Within r²SCAN, Cr3N (P6322) (-4.5% biaxial strain in the (0001) plane, other dimensions held) is found to have an average distance from each atom to its closest neighbor of 1.854 Å, a minimum distance from Cr to its nearest neighbors of 1.854 Å and a maximum first-shell bond length around chromium of 1.854 Å.

As4Ca2Ir3 (P4mm) (on the lattice of Ca2Co3As4) was studied in r²SCAN, where its average distance from each atom to its closest neighbor equals 2.537 Å and its average distance from the Ir site to its first coordination shell equals 2.438 Å.

Hf3S5Se (Cm) (+1.5% shear strain between [010] and [100]) was studied in HSE06+D3, where its average distance from each atom to its closest neighbor equals 2.537 Å, its minimum distance from Hf to its nearest neighbors equals 2.518 Å and its maximum first-shell bond length around hafnium equals 2.661 Å.

Within GGA-PBEsol, BaO3Zr (I4/mcm) (+2.25% shear strain between [100] and [001]) is found to have an average distance from each atom to its closest neighbor of 2.236 Å, a minimum distance from Ba to its nearest neighbors of 2.796 Å and a maximum first-shell bond length around barium of 3.167 Å.

Ta3Nb (Cmcm) (+1.12% shear strain between [001] and [100]) was studied in r²SCAN, where its average distance from each atom to its closest neighbor equals 2.838 Å, its minimum distance from Ta to its nearest neighbors equals 2.834 Å and its maximum first-shell bond length around tantalum equals 2.890 Å.

A (101)-oriented surface of AgCa2 (I4/mcm) (12.2 Å film) was studied in r²SCAN, where its average distance from each atom to its closest neighbor equals 3.102 Å, its z_max − z_min of the slab's atomic positions equals 10.59 Å and its minimum atomic pair distance r_min equals 3.017 Å.

Within r²SCAN, the (010) surface of BaPdIn (C2/m) (4.7 Å film) is found to have an average distance from each atom to its closest neighbor of 2.793 Å, a z_max − z_min of the slab's atomic positions of 2.878 Å and a minimum atomic pair distance r_min of 2.670 Å.

A (010)-oriented surface of FeNiSe4 (P2_1/c) (11.6 Å film) was studied in GGA-PBEsol, where its average distance from each atom to its closest neighbor equals 2.328 Å, its z_max − z_min of the slab's atomic positions equals 10.19 Å and its minimum atomic pair distance r_min equals 2.241 Å.

A (001)-oriented surface of LaO3 (Cmcm) (4.2 Å film) was studied in r²SCAN, where its average distance from each atom to its closest neighbor equals 1.803 Å, its z_max − z_min of the slab's atomic positions equals 2.039 Å and its minimum atomic pair distance r_min equals 1.313 Å.

BaGa3In (I4mm) (on the lattice of BaGa3Al) was studied in r²SCAN, where its average distance from each atom to its closest neighbor equals 2.792 Å and its In-site bond length averaged over the 5 nearest neighbours equals 2.718 Å.

Al4Cu5Ta (P4/mmm) (on the lattice of TaRu5Al4) was studied in GGA-PBEsol, where its average distance from each atom to its closest neighbor equals 2.575 Å and its average distance from the Cu site to its first coordination shell equals 2.769 Å.

Cu2NiO2 (C2/c) (spins up-down-up-down) was studied in GGA-PBEsol, where its average distance from each atom to its closest neighbor equals 1.849 Å.

Within GGA-PBEsol, FeLiO6Sn2 (R3) (spins 120° spiral) is found to have an average distance from each atom to its closest neighbor of 1.980 Å.

Within HSE, a (100)-oriented surface of Pb5Se4Te (I4/mmm) (8.7 Å film) is found to have an average distance from each atom to its closest neighbor of 2.894 Å, a z_max − z_min of the slab's atomic positions of 8.036 Å and a minimum atomic pair distance r_min of 2.857 Å.

Within HSE, AgCuGeS4Zn (I-4) (+2.25% shear strain between [110] and [001]) is found to have an average distance from each atom to its closest neighbor of 2.302 Å, a minimum distance from Ag to its nearest neighbors of 2.515 Å and a maximum first-shell bond length around silver of 2.523 Å.

Within r²SCAN, RbZnSb (P63/mmc) (on the lattice of KZnSb) is found to have an average distance from each atom to its closest neighbor of 2.979 Å and a Rb-site bond length averaged over the 12 nearest neighbours of 3.714 Å.

A (010)-oriented surface of Cu2NiRh (C2/m) (3.8 Å film) was studied in GGA-PBEsol, where its average distance from each atom to its closest neighbor equals 2.421 Å, its z_max − z_min of the slab's atomic positions equals 2.439 Å and its minimum atomic pair distance r_min equals 2.278 Å.

LiNO3 (R-3c) (+1.5% uniaxial strain along [1-100], other dimensions held) was studied in GGA-PBEsol, where its average distance from each atom to its closest neighbor equals 1.435 Å, its minimum distance from N to its nearest neighbors equals 1.261 Å and its maximum first-shell bond length around nitrogen equals 1.261 Å.

Within GGA-PBEsol, a (010)-oriented surface of Se6Sn5 (C2/m) (6.1 Å film) is found to have an average distance from each atom to its closest neighbor of 2.776 Å, a z_max − z_min of the slab's atomic positions of 3.945 Å and a minimum atomic pair distance r_min of 2.688 Å.

Within r²SCAN, Ca4GeNi4Si3 (R3) (on the lattice of Ca4Pt4Si3Ge) is found to have an average distance from each atom to its closest neighbor of 2.514 Å and a Ni-site bond length averaged over the 3 nearest neighbours of 2.290 Å.

Within HSE, Be2S7Zn5 (R3m) (+3% biaxial strain in the (0001) plane, other dimensions held) is found to have an average distance from each atom to its closest neighbor of 2.284 Å, a minimum distance from S to its nearest neighbors of 2.104 Å and a maximum first-shell bond length around sulfur of 2.368 Å.

Within r²SCAN, PbS2 (I4/mcm) (on the lattice of PbSe2) is found to have an average distance from each atom to its closest neighbor of 2.480 Å and an average distance from the S site to its first coordination shell of 2.092 Å.

Within r²SCAN, Mg2ZnSe2Te (I-4m2) (on the lattice of Cd2ZnSe2Te) is found to have an average distance from each atom to its closest neighbor of 2.611 Å and a Mg-site bond length averaged over the 4 nearest neighbours of 2.709 Å.

Within r²SCAN, AgCuSnY (F-43m) (on the lattice of YAgCuPb) is found to have an average distance from each atom to its closest neighbor of 2.998 Å and a Sn-site bond length averaged over the 8 nearest neighbours of 2.998 Å.